Calculations on Sr23CoNb4O32 in Cm, No. 8 with r2SCAN yield a bulk modulus of 86 GPa.
With r²SCAN+U, we obtain for the (0001) surface of AlCrF6 in R-3 (ending in half a plane of Cr over 3 F) a moment within spheres of topmost atoms (Cr) of 2.25 μB.
Calculations on electrons as charge carriers in Ba2BiTaO6 in C2/m, No. 12 with HSE06 + SOC yield a Seebeck coefficient at 600 K (doping 1e+18 per cm³) of -564 μV/K, a Seebeck coefficient at 600 K (doping 1e+19 per cm³) of -371 μV/K, a Seebeck coefficient at 600 K (doping 1e+20 per cm³) of -208 μV/K and a Seebeck coefficient at 600 K (doping 1e+21 per cm³) of -93 μV/K.
Calculations on AuCuIn2 in P3m1, No. 156 with PBEsol (remark: doubtful) yield a mean Fermi velocity of 8.224 10⁵ m/s.